| compound | symmetry | functional | result |
|---|---|---|---|
| Pr₂Co₂SiC | Immm | r²SCAN | volume of the unit cell 216.8 Å³; number of atoms in the cell 12; volume per atom 18.07 Å³ |
| PdNi₆Co₃Sn₂ | P-3m1 | r²SCAN | volume of the unit cell 151.9 Å³; number of formula units Z 1; volume per atom 12.66 Å³ |
| SrCa₂NSb | P4/mmm | LAK | volume of the unit cell (5 atoms) 126.1 Å³ |
| Cs₃PaU₂Te₆ | C2/m | r²SCAN+rVV10 | volume of the unit cell 960.7 Å³; number of atoms in the cell 24 |
| Hf₃Nb₃Ir₂ | Pmm2 | HISS | volume of the unit cell 143.7 Å³; number of formula units Z 1 |
| Ca₄AsBr₅ | C2/m | r²SCAN | volume of the unit cell 628.2 Å³; number of atoms in the cell 20 |
| Ba₂AuSn₁₆ | C2/m | r²SCAN | volume of the unit cell (76 atoms) 2790 Å³; volume per atom 36.71 Å³ |
| Y₄AgSeS₂ | P2/m | r²SCAN | volume of the unit cell (Z = 1) 184.1 Å³ |
| LiYS2 | R-3m | r²SCAN+rVV10 | volume of the unit cell (hexagonal axes, Z = 3) 241.6 Å³ |
| CaLaAg₂ | Fm-3m | LDA | volume of the unit cell (Z = 4) 387.9 Å³ |
| Au2GeS3 | Cc | GGA-PBEsol | volume of the unit cell 517.9 Å³; number of atoms in the cell 24 |
| CaSnTe₂ | P4/mmm | SCAN | volume of the unit cell (Z = 1) 128.9 Å³ |
| La3ZrN4 | C2/m | r²SCAN | volume of the unit cell 544.6 Å³; number of atoms in the cell 32 |
| LaFeB | P4/nmm | r²SCAN+rVV10 | volume of the unit cell (Z = 2) 109.6 Å³; volume per atom 18.27 Å³ |
| ordered Ta₀.₂₅Nb₀.₇₅C | Pm-3m | PET-OMAD-S (machine-learned potential) | volume of the unit cell 88.03 Å³; number of atoms in the cell 8 |
| Pt₃Pd | Cmmm | GGA-PBEsol | volume of the unit cell 119.0 Å³; number of formula units Z 2 |